Simulation summary

r²SCAN+rVV10 predicts that orthorhombic XeO$_2$F$_2$ in Cmcm, No. 63 has a unit cell volume of 312.4 Å³ and a number of atoms in the cell of 20.